1. LaO<sub>6</sub>SbSn (P312, #149): HSE06 unit-cell volume 128.1 Å³, number of atoms in the cell 9